Simulation summary

Calculations on tetragonal V₃Ti (P4/nmm, No. 129) with r2SCAN yield a volume of the unit cell (8 atoms) of 117.7 Å³. With r2SCAN, we obtain for Nd2O3 (Pmmn) a volume of the unit cell of 468.0 Å³, a number of atoms in the cell of 30 and a volume per atom of 15.60 Å³. Calculations on cubic Hf₃MgN₄ (Pm3̄m, No. 221) with HISS yield a volume of the unit cell (Z = 1) of 89.40 Å³. Calculations on trigonal PtK₂C₂ (P3̄m1, No. 164) with r2SCAN yield a volume of the unit cell of 118.3 Å³, a number of formula units Z of 1 and a volume per atom of 23.66 Å³. With PBEsol, we obtain for Cu2GaBiO6 (R3) a volume of the unit cell (hexagonal axes) of 323.7 Å³ and a number of atoms in the cell of 30. With r2SCAN, we obtain for rhombohedral AgPd₃ (R3̄m, No. 166) a volume of the unit cell (hexagonal axes) of 185.1 Å³ and a number of formula units Z of 3. With MACE-MPA-0 (machine-learned potential), we obtain for α-germanium telluride a volume of the unit cell (hexagonal axes) of 171.5 Å³ and a number of atoms in the cell of 6. Calculations on monoclinic NbMg₂N₃ (C2/c, No. 15) with r2SCAN yield a volume of the unit cell of 294.2 Å³ and a number of formula units Z of 4. With r²SCAN+rVV10, we obtain for Cu4OI2 (P-42m) a volume of the unit cell of 170.6 Å³ and a number of formula units Z of 1. With r2SCAN, we obtain for BiVO4 (Pbcn) a volume of the unit cell of 319.3 Å³ and a number of atoms in the cell of 24. Calculations on alpha-tantalum with LDA yield a volume of the unit cell of 34.38 Å³ and a number of atoms in the cell of 2. Calculations on orthorhombic FeSrF₅ (Immm, No. 71) with r²SCAN+U yield a volume of the unit cell of 229.2 Å³ and a number of formula units Z of 2. With r2SCAN, we obtain for monoclinic PtCr₆ (C2/m, No. 12) a volume of the unit cell (Z = 20) of 1883 Å³. With PBE, we obtain for La2CoZrO6 (Fm-3m) (remark: not the ground state; doubtful) a volume of the unit cell (40 atoms) of 529.0 Å³. Calculations on rhombohedral Cm₅PS₄ (R3̄m, No. 166) with r2SCAN yield a volume of the unit cell (hexagonal axes) of 681.0 Å³, a number of atoms in the cell of 30 and a volume per atom of 22.70 Å³. With PBE, we obtain for zincblende SnGe a volume of the unit cell (8 atoms) of 241.8 Å³. With r2SCAN, we obtain for tetragonal Zn₂Li₄Si₃ (I4̄, No. 82) a volume of the unit cell (Z = 4) of 520.9 Å³ and a volume per atom of 14.47 Å³. Calculations on orthorhombic Ru₂TiKO₆ (Cmcm, No. 63) with r2SCAN yield a volume of the unit cell of 579.6 Å³ and a number of atoms in the cell of 40. With r2SCAN, we obtain for orthorhombic ZnGeSe₃ (P222₁, No. 17) a volume of the unit cell (Z = 4) of 506.8 Å³. With PBE, we obtain for triclinic SnGeSi₂O₈ (P1, No. 1) a volume of the unit cell of 211.9 Å³ and a number of atoms in the cell of 12. Calculations on TiTcO4 (P-421m) with r2SCAN yield a volume of the unit cell of 129.0 Å³ and a number of formula units Z of 2. Calculations on triclinic Ba₂B₁₀O₁₇ (P1̄, No. 2) with HSE06 (remark: it relaxed far from the starting structure) yield a volume of the unit cell (Z = 2) of 635.7 Å³. Calculations on triclinic C₆H₁₀Cl₄N₄Sn (P1̄, No. 2) with r²SCAN+D3(BJ) yield a volume of the unit cell of 336.2 Å³, a number of formula units Z of 1 and a volume per atom of 13.45 Å³. Calculations on perovskite NiYbO₃ (P2₁/c, No. 14) with r²SCAN+U yield a volume of the unit cell of 207.2 Å³ and a number of formula units Z of 4.